crystal & theory & remark & result \\
\hline
Pt (100) [Fm3̄m]/TaRu (101) [P4/mmm], coincidence cell 4 & r²SCAN+rVV10 & - & work of separation W_sep 5.47 J m-2; shortest film–substrate distance 2.47 Å; ΔΦ (Pt relative to TaRu) 1.07 eV \\
HfH₂ (101) [I4/mmm]/AgInTe₂ (001) [I4̄2d] & r²SCAN+rVV10 & this method failed a lab check: work of separation & work of separation W_sep 1.46 J m-2 \\
Na(110) on Ta2C(01−12) (anti-CdI2 structure) & r²SCAN+rVV10 & - & work of separation W_sep 1.21 J m-2; interfacial work of adhesion (bounded above by 2γ of the metal) 0.526 J m-2; θ_c 0 degrees; film–substrate separation 2.24 Å \\
PbTe (110) [Fm3̄m]/Si₃N₄ (101̄0) [P6₃/m] & r²SCAN+rVV10 & - & work of separation W_sep 1.24 J m-2; shortest film–substrate distance 2.27 Å; interface dipole -1.33 eV \\
I4/mmm Pt2Si(100) on Fddd RuGa2(111) & r²SCAN+rVV10 & this method failed a lab check: work of separation & work of separation W_sep 2.93 J m-2 \\
Ni (111)/Ga₂O₃ (112̄0) (corundum structure) interface & r²SCAN+rVV10 & this method failed a lab check: a work of adhesion's change between two substrates & work of separation W_sep 1.55 J m-2; interfacial work of adhesion (bounded above by 2γ of the metal) 1.55 J m-2; θ_c 112 degrees \\
Cu (111)/Li₂O (111) (antifluorite type) interface & r²SCAN+rVV10 & this method failed a lab check: a work of adhesion's change between two substrates & work of separation W_sep 0.62 J m-2; interfacial work of adhesion (bounded above by 2γ of the metal) 0.62 J m-2; θ_c 132 degrees \\
AuSn (101̄0) [P6₃/mmc]/AlB₂ (101̄1) [P6/mmm] & r²SCAN+rVV10 & - & work of separation W_sep 1.40 J m-2; shortest film–substrate distance 2.19 Å; ΔΦ (AuSn relative to AlB₂) -0.06 eV \\
Fm-3m CoSi2(110) on Immm Li2PdO2(001) & r²SCAN+rVV10 & this method failed a lab check: work of separation & work of separation W_sep 0.686 J m-2 \\
Cs₂O (0001) [R3̄m]/CsCl (110) [Pm3̄m] & r²SCAN+rVV10 & - & work of separation W_sep 0.20 J m-2; shortest film–substrate distance 3.73 Å; interface dipole 0.26 eV \\
W (110)/ZrO₂ (110) (polar orthorhombic hafnia structure) interface & r²SCAN+rVV10 & this method failed a lab check: a work of adhesion's change between two substrates & work of separation W_sep 1.99 J m-2; interfacial work of adhesion (bounded above by 2γ of the metal) 1.99 J m-2; θ_c 119 degrees \\
SiC (110) [F4̄3m]/ZrS₃ (001) [P2₁/m] & r²SCAN+rVV10 & - & work of separation W_sep 0.974 J m-2; shortest film–substrate distance 1.84 Å; interface dipole -0.268 eV \\
Fe (110)/Sc₂O₃ (110) (bixbyite type) interface & r²SCAN+rVV10 & this method failed a lab check: a work of adhesion's change between two substrates & work of separation W_sep 1.49 J m-2; interfacial work of adhesion (bounded above by 2γ of the metal) 1.49 J m-2; θ_c 118 degrees \\
SrPd₅ (0001) [P6/mmm]/Ru (0001) [P6₃/mmc] & r²SCAN+rVV10 & - & work of separation W_sep 4.26 J m-2; shortest film–substrate distance 2.69 Å; ΔΦ (SrPd₅ relative to Ru) -0.0423 eV \\
Ag(001) on WB(112) (α-MoB structure) & r²SCAN+rVV10 & - & work of separation W_sep 2.26 J m-2; interfacial work of adhesion (bounded above by 2γ of the metal) 2.26 J m-2; θ_c 42 degrees; film–substrate separation 2.04 Å \\
HfN (100) [Fm3̄m]/CdUO₄ (010) [Cmmm] & r²SCAN+rVV10 & this method failed a lab check: work of separation & work of separation W_sep 3.05 J m-2 \\